amorphous Nb62Ti20Si7Te11 oxide; r²SCAN+rVV10 (remark: a learned potential made the glass); harmonic heat capacity (500 K): 0.600 J/(g K); harmonic heat capacity (600 K): 0.623 J/(g K)
Bi₃CsSe₅ (space group Pnma, #62); HSEsol; computed least direct gap: 1.57 eV
2H-WS2 (space group P63/mmc); revTPSS; computed band gap: 1.05 eV [measured: band gap = 1.35 eV (2H, single crystal, 300 K, indirect, optical absorption)]
a-(ZrO₂)₀.₇₇₃(HfO₂)₀.₁₉₆(Al₂O₃)₀.₀₃₁; r²SCAN+rVV10 (remark: a learned potential made the glass); density: 6.288 g/cm³; Young's modulus: 152.445 GPa; mean coordination of the cations: 6.570; mean bond length: 2.124 Å; formation energy: -3.655 eV/atom